Simulation summary

Task: estimate the r²SCAN result for Hf2Ru5GaSi2 in P4/mbm.
Answer: interband ε2 (3 eV) 20 and interband ε2 (5 eV) 12

Q: What does r²SCAN give for LaPaPt2Ge2 in P-3m1?
A: The interband ε2 (0.5 eV) is 71, the interband ε2 (0.75 eV) is 35, the interband ε2 (1 eV) is 28, the interband ε2 (1.25 eV) is 23, the interband ε2 (1.5 eV) is 17 and the interband ε2 (2 eV) is 14.

Task: estimate the r²SCAN result for Ca₃Ag₂Si₄ in C2/m.
Answer: interband ε2 (3 eV) 13 and interband ε2 (5 eV) 6.5

Q: What does r²SCAN give for PuNi₅ in P6/mmm?
A: The interband ε2 (3 eV) is 14 and the interband ε2 (5 eV) is 6.7.

Q: What does r²SCAN give for PdAu₈In₂ in C2/m?
A: The interband ε2 (0.5 eV) is 82, the interband ε2 (0.75 eV) is 50, the interband ε2 (1 eV) is 22, the interband ε2 (1.25 eV) is 14, the interband ε2 (1.5 eV) is 12 and the interband ε2 (2 eV) is 11.

Q: What does r²SCAN give for Ir₅Zn₂GaB₂ in P4/mbm?
A: The interband ε2 (3 eV) is 13 and the interband ε2 (5 eV) is 10.

Task: estimate the r²SCAN result for Mn₃NiAl₄ in P4/mmm.
Answer: interband ε2 (0.5 eV) 56, interband ε2 (0.75 eV) 44, interband ε2 (1 eV) 33, interband ε2 (1.25 eV) 27, interband ε2 (1.5 eV) 21 and interband ε2 (2 eV) 16

Q: What does r²SCAN give for PtAu₅ in C2/m?
A: The interband ε2 (3 eV) is 8.7 and the interband ε2 (5 eV) is 5.4.

Task: estimate the r²SCAN result for Ti₃Co₄In in R-3m.
Answer: interband ε2 (0.5 eV) 51, interband ε2 (0.75 eV) 21, interband ε2 (1 eV) 13, interband ε2 (1.25 eV) 13, interband ε2 (1.5 eV) 19 and interband ε2 (2 eV) 28

Task: estimate the r²SCAN result for Pd₆SnSb in P4/mmm.
Answer: interband ε2 (3 eV) 11 and interband ε2 (5 eV) 6.5

Q: What does r²SCAN give for Sc₅TaRu₆ in Cmmm?
A: The interband ε2 (0.5 eV) is 32, the interband ε2 (0.75 eV) is 14, the interband ε2 (1 eV) is 5.6, the interband ε2 (1.25 eV) is 4.1, the interband ε2 (1.5 eV) is 9.5 and the interband ε2 (2 eV) is 15.

Q: What does r²SCAN give for La₃Pd₄Sb₄ in Immm?
A: The interband ε2 (0.5 eV) is 38, the interband ε2 (0.75 eV) is 30, the interband ε2 (1 eV) is 25, the interband ε2 (1.25 eV) is 19, the interband ε2 (1.5 eV) is 15 and the interband ε2 (2 eV) is 14.